Computed values

## Ba2Ga3Al4Si in P-4m2, #115
r2SCAN results
absorption of a small sphere in water (400 to 700 nm): 11 μm²/μm³
absorption of a small sphere in water (700 to 1350 nm): 4.8 μm²/μm³

## AgAuZn6 in P-6m2, #187
r2SCAN results
absorption of a small sphere in water (400 to 700 nm): 9.6 μm²/μm³
absorption of a small sphere in water (700 to 1350 nm): 4.3 μm²/μm³